Computed values

We ran DFT (r2SCAN) on antiperovskite Sc3AlC (Pm-3m) and found that its Sc 3d contribution to N(EF) in states per eV per Sc atom is 0.14, its Al 3p contribution to N(EF) in states per eV per Al atom is 0.041 and its C 2p contribution to N(EF) in states per eV per C atom is 0.003.
When Nb2O2BrF5 (P-1) is calculated with QSGW, the calculated electronic band gap is 4.26 eV.
When a neutral W antisite on the Zr site in ordered ZrW0.5Mo1.5 (R-3m) (relative to the pure elements, supercell of 24 atoms) is calculated with DFT (r2SCAN), the defect formation energy is 1.74 eV.
We ran DFT (r2SCAN) on Na2CrV2Se6 (C2/m) and found that its m(Cr) is 2.91 μB and its m(V) is 1.69 μB.
We ran r2SCAN0 on HgHfF6 (R-3) and found that its calculated electronic band gap is 7.01 eV.
We ran DFT (r2SCAN) on MnAl3 (I4/mmm) and found that its single-crystal elastic constant C11 is 158 GPa, its single-crystal elastic constant C12 is 51.1 GPa, its single-crystal elastic constant C13 is 29.8 GPa, its single-crystal elastic constant C33 is 178 GPa, its single-crystal elastic constant C44 is 78.5 GPa and its single-crystal elastic constant C66 is 80.6 GPa.
When BaAu2O4 (I4_1/a) is calculated with DFT (r2SCAN), the average linear CTE at 100 K is 4.4 ×10⁻⁶ K⁻¹, the average linear CTE at 200 K is 6.7 ×10⁻⁶ K⁻¹, the average linear CTE at room temperature is 7.9 ×10⁻⁶ K⁻¹, the average linear CTE at 400 K is 8.5 ×10⁻⁶ K⁻¹, the average linear CTE at 500 K is 8.8 ×10⁻⁶ K⁻¹ and the average linear CTE at 700 K is 9.1 ×10⁻⁶ K⁻¹.
When CaRu2As2 (I4/mmm) is calculated with r2SCAN + SOC (remark: The undoped crystal's own electrons and holes change the coefficient by 10 μV/K or more up to 10²¹ per cm³ at 300 K, up to 10²¹ at 600 K and up to 10²¹ at 900 K, and the second set's often at heavier doping and lower temperature too. Those values, of which some even have their sign reversed, hang on the overlap, and on giving electrons and holes the same relaxation time. r2SCAN can close a real gap. HSE06 gives these bands no gap), the conductivity-to-relaxation-time ratio (undoped, a direction, 300 K) is 240 ×10¹⁸ per Ω m s, the conductivity-to-relaxation-time ratio (undoped, a direction, 600 K) is 240 ×10¹⁸ per Ω m s, the conductivity-to-relaxation-time ratio (undoped, a direction, 900 K) is 240 ×10¹⁸ per Ω m s, the c-axis electrical conductivity per relaxation time σ/τ of the undoped material at room temperature is 420 ×10¹⁸ per Ω m s, the c-axis electrical conductivity per relaxation time σ/τ of the undoped material at 600 K is 420 ×10¹⁸ per Ω m s and the c-axis electrical conductivity per relaxation time σ/τ of the undoped material at 900 K is 420 ×10¹⁸ per Ω m s.
When Li4CaSeI4 (P3m1) is calculated with diffusion Monte Carlo on cohesion (with LDA's fixed nodes, against r2SCAN), the DMC correction to E_coh is 0.05 eV per atom.
We ran hybrid DFT (HSE06) on LaRh2Si2C (I4/mmm) and found that its average volume per atom is 16.0 Å³/atom.
When Ca2AlSi (Amm2) is calculated with DFT (r2SCAN), the imaginary dielectric function ε2 (interband only) at 0.5 eV is 2.6, the imaginary dielectric function ε2 (interband only) at 0.75 eV is 3.7, the imaginary dielectric function ε2 (interband only) at 1 eV is 10, the imaginary dielectric function ε2 (interband only) at 1.25 eV is 9.6, the imaginary dielectric function ε2 (interband only) at 1.5 eV is 16 and the imaginary dielectric function ε2 (interband only) at 2 eV is 16.
We ran hybrid DFT (HSE06) on RaHfO3 (Pm-3m) and found that its calculated direct gap Eg,dir is 5.249 eV.